LiCm2HO3 [Immm]; r²SCAN; energy above hull (E_hull): 9 meV per atom; cohesive energy (E_coh): 5.50 eV atom⁻¹; density: 11.53 g cm⁻³; total moment μ_tot: 0.00 μB per formula unit; formation energy per atom including spin-orbit coupling: -2.622 eV atom⁻¹
triclinic C9H16DyNaO9 [#2]; r²SCAN+rVV10 (remark: 4f levels left out); energy above hull (E_hull): 87 meV per atom; density: 2.26 g cm⁻³
C17H15NO2 [P-1]; r²SCAN+rVV10; energy above hull (E_hull): 188 meV per atom; cohesive energy (E_coh): 5.16 eV atom⁻¹; density: 1.39 g cm⁻³
triclinic C38H32Cl4Si2 [#2]; r²SCAN+rVV10; energy above hull (E_hull): 235 meV per atom; cohesive energy (E_coh): 5.04 eV atom⁻¹; density: 1.38 g cm⁻³